Crystal, Symmetry, Method, "Volume dependence of the magnetic moment, ∂ln m/∂ln V", Incompressibility K [GPa]
Mo2CrS4, "C2/c, #15", DFT-r2SCAN, 0.85, 92.6